[r²SCAN] ScPo (space group R-3m): majority-minus-minority spin polarisation of the current = 0.00 %, minimum plasma energy ħω_p over all directions = 2.59 eV, maximum plasma frequency over all directions = 3.68 eV, ρ × λ = 20.1 10⁻¹⁶ Ω m², resistivity times electron mean free path along the axis where the product is smallest = 14.1 10⁻¹⁶ Ω m², resistivity–mean free path product along the least favorable axis = 25.6 10⁻¹⁶ Ω m²
[r²SCAN] TaNi9Sb2 (space group P4/mmm): majority-minus-minority spin polarisation of the current = 0.00 %, minimum plasma energy ħω_p over all directions = 1.34 eV, maximum plasma frequency over all directions = 2.69 eV, ρ × λ = 26.4 10⁻¹⁶ Ω m², resistivity times electron mean free path along the axis where the product is smallest = 19.9 10⁻¹⁶ Ω m², resistivity–mean free path product along the least favorable axis = 76.9 10⁻¹⁶ Ω m²
[r²SCAN] CaHg₆La (space group No. 187): majority-minus-minority spin polarisation of the current = 0.00 %, minimum plasma energy ħω_p over all directions = 4.39 eV, maximum plasma frequency over all directions = 4.52 eV, ρ × λ = 14.9 10⁻¹⁶ Ω m², resistivity times electron mean free path along the axis where the product is smallest = 14.5 10⁻¹⁶ Ω m², resistivity–mean free path product along the least favorable axis = 15.1 10⁻¹⁶ Ω m²
[r²SCAN] GeTi₃ (space group No. 82): majority-minus-minority spin polarisation of the current = 0.00 %, minimum plasma energy ħω_p over all directions = 1.20 eV, maximum plasma frequency over all directions = 1.91 eV, ρ × λ = 32.1 10⁻¹⁶ Ω m², resistivity times electron mean free path along the axis where the product is smallest = 20.0 10⁻¹⁶ Ω m², resistivity–mean free path product along the least favorable axis = 45.9 10⁻¹⁶ Ω m²
[r²SCAN] tetragonal AlPt₃ (space group No. 127): majority-minus-minority spin polarisation of the current = 0.00 %, minimum plasma energy ħω_p over all directions = 3.36 eV, maximum plasma frequency over all directions = 4.08 eV, ρ × λ = 14.3 10⁻¹⁶ Ω m², resistivity times electron mean free path along the axis where the product is smallest = 12.8 10⁻¹⁶ Ω m², resistivity–mean free path product along the least favorable axis = 18.7 10⁻¹⁶ Ω m²
[r2SCAN+rVV10] B19 CdMg: majority-minus-minority spin polarisation of the current = 0.00 %, √⟨v_F²⟩ = 11.57 10⁵ m/s, minimum plasma energy ħω_p over all directions = 6.10 eV, ρ × λ = 13.3 10⁻¹⁶ Ω m², resistivity times electron mean free path along the axis where the product is smallest = 11.5 10⁻¹⁶ Ω m², resistivity–mean free path product along the least favorable axis = 15.6 10⁻¹⁶ Ω m²
[r²SCAN] Pd₆ZnZr (space group No. 123): majority-minus-minority spin polarisation of the current = 0.00 %, minimum plasma energy ħω_p over all directions = 3.79 eV, maximum plasma frequency over all directions = 4.22 eV, ρ × λ = 15.7 10⁻¹⁶ Ω m², resistivity times electron mean free path along the axis where the product is smallest = 12.6 10⁻¹⁶ Ω m², resistivity–mean free path product along the least favorable axis = 17.9 10⁻¹⁶ Ω m²